First-principles data

Task: estimate the r2SCAN, an upper bound result for Ti2GaLiO6 (R3).
Answer: depth of the polar well 37.2 meV per atom and barrier to reversing the polarisation 70.2 meV per atom

Task: estimate the r2SCAN meta-GGA result for Ni5Cr3 (Cmmm).
Answer: states at the Fermi level 0.95 per eV per atom

Task: estimate the r2SCAN meta-GGA result for Pr2SiO4Te (P21/c).
Answer: electron density of states mass 2.2 m_e, effective density of conduction states at 300 K 8e+19 per cm³, distance to the next conduction band 0.49 eV, hole mass 0.82 m_e, hole density of states mass 1.8 m_e and effective density of valence states at 300 K 6e+19 per cm³

Task: estimate the r2SCAN meta-GGA result for CrGd6Si2S14 (P1).
Answer: distance to the next valence band of its spin 1.31 eV